First-principles data

| Compound | Space group | Method | Result |
|---|---|---|---|
| KNaSr₂Bi₂ intermetallic | I4̄2d, tetragonal | PBE | unit-cell volume 1023 Å³; number of atoms in the cell 24 |
| Rb2SeS2 | Cmc21 | r²SCAN+rVV10 | unit-cell volume (Z = 4) 603.2 Å³ |
| BaCaSe2 | R-3m | r2SCAN | unit-cell volume (hexagonal axes) 374.5 Å³; number of atoms in the cell 12; volume per atom 31.21 Å³ |
| BaAg₂ intermetallic | P6/mmm, hexagonal | HSE06 | unit-cell volume (Z = 1) 91.75 Å³ |
| potassium manganese iron sulfide KMn₂FeS₄ | P2/c, monoclinic | r2SCAN | unit-cell volume (Z = 2) 414.1 Å³; volume per atom 25.88 Å³ |
| lanthanum cobalt lithium carbide La₂CoLiC | P4/mmm, tetragonal | r²SCAN+rVV10 | unit-cell volume 104.5 Å³; number of formula units Z 1; volume per atom 20.89 Å³ |
| Mg₃S₂SeTe₃Zn₃ | Cm, monoclinic | r2SCAN | unit-cell volume 633.3 Å³; number of formula units Z 2; volume per atom 26.39 Å³ |
| In₅N₂P₂Sb | I4̄m2, tetragonal | PBEsol | unit-cell volume (Z = 2) 449.9 Å³ |
| B₂CLuNi₂ | I4/mmm, tetragonal | B3LYP | unit-cell volume (Z = 2) 128.4 Å³; volume per atom 10.70 Å³ |
| In₃Sb₂Sc₃Se₄ | P1̄, triclinic | r2SCAN | unit-cell volume 315.1 Å³; number of formula units Z 1; volume per atom 26.26 Å³ |
| Hf₂S₃SnTe₃ | P3m1, trigonal | r²SCAN+rVV10 | unit-cell volume (Z = 1) 240.9 Å³; volume per atom 26.77 Å³ |
| YSAt | P21/m | PBEsol | unit-cell volume 211.7 Å³; number of atoms in the cell 6 |
| NiWN2 | P63/mmc | r2SCAN | unit-cell volume 76.08 Å³; number of formula units Z 2 |
| Co₇Ga₃ intermetallic | C2/m, monoclinic | r2SCAN | unit-cell volume (20 atoms) 231.2 Å³; volume per atom 11.56 Å³ |
| barium vanadium nitride Ba₃V₂N₄ | Imma, orthorhombic | r2SCAN | unit-cell volume 740.2 Å³; number of atoms in the cell 36 |
| Cs2Rb2KCuSb2 | R-3m | HSE06 | unit-cell volume (hexagonal axes, Z = 3) 1003 Å³; volume per atom 41.78 Å³ |